First-principles data

Within r2SCAN+rVV10, C14H11N3O5 [P-1] is found to have a hole mass (at 21° from [11−1]) of 1.8 m_e, a hole mass (at 8° from [011]) of 8.7 m_e and a hole mass (at 27° from [1−11]) of 32 m_e.
Within r2SCAN+rVV10, Cs3LuAs2 [Ibam] is found to have a hole mass (along c) of 0.49 m_e, a hole mass (along a) of 0.54 m_e and a hole mass (along b) of 5.8 m_e.
Zr(O2)(SO4) [Pnma] was studied in DFT-r2SCAN, where its hole mass (along b) equals 1.0 m_e.
Within r2SCAN+rVV10, Rb3SbSe4 [Pnma] is found to have a hole mass (along b) of 2.5 m_e, a hole mass (along a) of 5.7 m_e and a hole mass (along c) of 6.0 m_e.
Cs3TaSe4 [Pnma] was studied in r2SCAN+rVV10, where its hole mass (along a) equals 4.0 m_e, its hole mass (along b) equals 4.9 m_e and its hole mass (along c) equals 14 m_e.
Within DFT-r2SCAN, Na2TiTe3O12 [C2/m] is found to have a hole mass (along a) of 1.2 m_e and a hole mass (along b) of 2.8 m_e.
C12H12BrP [C2/m] was studied in r2SCAN+rVV10, where its hole mass (along b) equals 0.85 m_e.
Within r2SCAN+U+rVV10, MnFeCl4 [C2/m] is found to have a hole mass (at 2° from a) of 2.7 m_e and a hole mass (along b) of 9.9 m_e.
phase Pi Al3Si2O7(OH)3 was studied in DFT-r2SCAN, where its hole mass (at 18° from [110]) equals 2.8 m_e, its hole mass (at 12° from [1−11]) equals 4.8 m_e and its hole mass (at 14° from [10−1]) equals 11 m_e.
Within r2SCAN+U, Li3Tl2NiO6 [C2/m] is found to have a hole mass (along b) of 1.3 m_e and a hole mass (at 15° from the normal to the ab plane) of 2.3 m_e.
MgSnF4 [C2/c] was studied in DFT-r2SCAN, where its hole mass (at 5° from the normal to the ab plane) equals 1.9 m_e, its hole mass (along b) equals 2.8 m_e and its hole mass (at 5° from a) equals 5.7 m_e.
CsTlCeF6 [P312] was studied in DFT-r2SCAN, where its hole mass (in the ab plane) equals 44 m_e and its hole mass (along c) equals 18 m_e.